DFT results

* glassy Al–Mg–O (28.6 at.% Al, 14.3 at.% Mg and 57.1 at.% O), Ge at the Al position: DFT-HSE06 (remark: this method failed its lab check; a learned potential made the glass) standard deviation over sites of the +1/0 transition level above the valence band edge 0.40 eV, standard deviation over sites of the 0/-1 transition level above the valence band edge 0.33 eV, standard deviation over sites of the +1/-1 transition level above the valence band edge 0.34 eV
* amorphous InGaZnO4, W on In's site: DFT-HSE06 (remark: this method failed its lab check; a learned potential made the glass; often metastable) standard deviation over sites of the +2/+1 transition level above the valence band edge 0.34 eV, standard deviation over sites of the +3/+1 transition level above the valence band edge 0.21 eV
* glassy silicon-nitrogen (42.9 at.% Si and 57.1 at.% N), Fe interstitial: DFT-HSE06 (remark: this method failed its lab check in oxides; a learned potential made the glass; often metastable) standard deviation over sites of the +3/+2 transition level above the valence band edge 0.31 eV
* glassy Sr–Ti–O (20 at.% Sr, 20 at.% Ti and 60 at.% O), Sr vacancy: DFT-HSE06 (remark: this method failed its lab check; a learned potential made the glass) standard deviation over sites of the 0/-1 transition level above the valence band edge 0.26 eV, standard deviation over sites of the -1/-2 transition level above the valence band edge 0.15 eV, standard deviation over sites of the 0/-2 transition level above the valence band edge 0.12 eV